crystal  symmetry  theory  remark  result
CuAgHgGeSe3Te  P1  optPBE-vdW  -  unit cell volume 220.1 Å³; number of formula units Z 1
Cr4SnSe8  F-43m  DFT-r2SCAN  -  cell volume (Z = 4) 1217 Å³
CdMg3S2Te2  Pm  DFT-r2SCAN  -  conventional cell volume (8 atoms) 227.6 Å³; volume per atom 28.45 Å³
Fe  Fm-3m  SevenNet-l3i5 (machine-learned potential)  -  unit-cell volume 42.63 Å³; number of atoms in the cell 4; volume per atom 10.66 Å³
rock-salt TiC  Fm-3m  PET-OMat-S (machine-learned potential)  -  conventional cell volume (Z = 4) 81.59 Å³
CaO2 (calcium oxide)  Immm  DFT-r2SCAN  -  conventional cell volume (Z = 2) 76.83 Å³
ordered InP0.2As0.8  I4/mmm  DFT-PBEsol  -  unit cell volume (20 atoms) 442.6 Å³
TlMnW2O8 (thallium manganese tungsten oxide)  P2/c  PBE+U  -  volume of the conventional unit cell (Z = 2) 323.3 Å³
HfW2O8 (hafnium tungsten oxide)  C2/c  DFT-r2SCAN  -  conventional cell volume 693.4 Å³; number of formula units Z 4; volume per atom 15.76 Å³
ordered W0.5Mo0.5Te2  P-3m1  rev-vdW-DF2  -  unit-cell volume 304.9 Å³; number of atoms in the cell 12
V2S3 (vanadium sulfide)  P21/m  DFT-r2SCAN  -  volume of the conventional unit cell (10 atoms) 172.4 Å³; volume per atom 17.24 Å³
CaGeSe2  P21/c  r²SCAN+rVV10  -  cell volume V (16 atoms) 405.9 Å³
Cl  I-43m  DFT (LDA)  -  unit cell volume (16 atoms) 557.9 Å³; volume per atom 34.87 Å³
Ag3Ga4 intermetallic  I4/mmm  PET-OMAD-S (machine-learned potential)  -  conventional cell volume 237.9 Å³; number of atoms in the cell 14; volume per atom 17.00 Å³
LiNbO3-type MgTiO3  -  r²SCAN+D3(BJ)  -  cell volume V (hexagonal axes, 30 atoms) 302.3 Å³; volume per atom 10.08 Å³
C54 TiSi2  -  DFT-PBEsol  -  unit cell volume 331.0 Å³; number of atoms in the cell 24
wurtzite AlAs  -  DFT-PBEsol  -  volume of the unit cell (Z = 2) 91.65 Å³
cubic WO3  -  DFT-r2SCAN  -  cell volume V 54.85 Å³; number of formula units Z 1; volume per atom 13.71 Å³
Zr4CON2  P2/m  DFT-r2SCAN  -  volume of the unit cell 98.72 Å³; number of formula units Z 1
NOFCl2  P21/c  rev-vdW-DF2  -  unit-cell volume 379.1 Å³; number of formula units Z 4
Cu4AlInS6 (copper aluminum indium sulfide)  Cm  DFT-PBEsol  -  volume of the unit cell 444.4 Å³; number of formula units Z 2
Ti2Nb2N3 (titanium niobium nitride)  C2/m  SOGGA  -  volume of the conventional unit cell 154.0 Å³; number of atoms in the cell 14
In2Ga3Al3N8 (indium gallium aluminum nitride)  Pm  PET-OMat-S (machine-learned potential)  -  unit cell volume 197.1 Å³; number of formula units Z 1
SrMnRhAs2 (strontium manganese rhodium arsenide)  F222  DFT-HSE06  doubtful: it relaxed to a cell whose proportions differ from the given one's by over 8%  volume of the unit cell (Z = 4) 401.9 Å³